1. monoclinic La<sub>2</sub>AlLuO<sub>6</sub> (Pm, #6), +2% uniaxial strain along [001], other dimensions held: PET-OMat-S (machine-learned potential) elastic strain energy 1.501 meV atom⁻¹, σ<sub>uniaxial</sub> (tensile > 0) 1.608 GPa
2. ZnTiF6 (R-3), holes: HSE06 + spin-orbit coupling max. power factor/τ (T = 300 K) 28 ×10¹⁰ W/(m K² s), max. power factor/τ (T = 600 K) 35 ×10¹⁰ W/(m K² s), max. power factor/τ (T = 900 K) 32 ×10¹⁰ W/(m K² s)